Calculated properties

- LaZn2Al2 in I4/mmm: WC conventional cell volume (10 atoms) 193.4 Å³
- Mo₈Rh₄Al₃Ni in I4/mmm: DFT-PBEsol conventional cell volume (32 atoms) 459.5 Å³, volume per atom 14.36 Å³